Calculated properties

* orthorhombic Ba2SiO4 [Pnma], Ni on Si's site: HSE06 no-phonon line energy for hole trapping by the defect in charge state -2 3.59 eV, relaxation energy E_rel (hole capture, initial charge -2) 1.29 eV, average phonon energy for hole capture in charge state -2 58 meV, Huang–Rhys factor S (lower bound, hole capture, q = -2) 22.4, classical nonradiative hole-trapping barrier (defect charge -2 before capture) 1.03 eV, emission maximum assuming radiative hole capture by a center of charge -2 2.30 eV
* BiGeF7 [P2_1], electrons in the conduction band: HSE06 + spin-orbit coupling S at carrier concentration 1e+18 cm⁻³ and T = 900 K -706 μV/K, S at carrier concentration 1e+19 cm⁻³ and T = 900 K -508 μV/K, S at carrier concentration 1e+20 cm⁻³ and T = 900 K -314 μV/K, S at carrier concentration 1e+21 cm⁻³ and T = 900 K -146 μV/K
* Cu2MgSiTe3S [Cm], at a temperature of 600 K: r²SCAN+rVV10 50% thermal conductivity accumulation frequency at 100 nm grain size 38 cm⁻¹, 90% thermal conductivity accumulation frequency at 100 nm grain size 84 cm⁻¹
* ordered Mg2Si0.5Ge0.5 [P4/mmm]: evGW0@r²SCAN computed energy gap 0.5 eV